Computed values

## LaAgTeSe in P2₁/c
r²SCAN+rVV10 results
44 component of the elastic stiffness tensor in Voigt notation: 35.9 GPa
55 component of the elastic stiffness tensor in Voigt notation: 26.1 GPa
66 component of the elastic stiffness tensor in Voigt notation: 29.0 GPa
15 component of the elastic stiffness tensor in Voigt notation: 1.2 GPa
25 component of the elastic stiffness tensor in Voigt notation: 6.6 GPa
35 component of the elastic stiffness tensor in Voigt notation: -3.3 GPa

## ScCo3As2 in C2/m
r2SCAN meta-GGA results
Fermi-level DOS projected onto Sc 3d orbitals (per eV per Sc atom): 0.43
Fermi-level DOS projected onto Co 3d orbitals (per eV per Co atom): 0.80
Fermi-level DOS projected onto As 4s orbitals (per eV per As atom): 0.018
Fermi-level DOS projected onto As 4p orbitals (per eV per As atom): 0.18

## rutile SnO₂ in P4₂/mnm, vacancy-H pair (V_{Sn}–Hᵢ)
PBE0 results
remark: v_Sn–H_i can rearrange into a lower defect
triple acceptor level (3-/2-) above E_v: 2.53 eV

## Ca₂CoIrO₆ in P2₁/c
r²SCAN+U results
44 component of the elastic stiffness tensor in Voigt notation: 85.0 GPa
55 component of the elastic stiffness tensor in Voigt notation: 69.1 GPa
66 component of the elastic stiffness tensor in Voigt notation: 57.5 GPa
15 component of the elastic stiffness tensor in Voigt notation: 6.0 GPa
25 component of the elastic stiffness tensor in Voigt notation: -2.2 GPa
35 component of the elastic stiffness tensor in Voigt notation: 4.3 GPa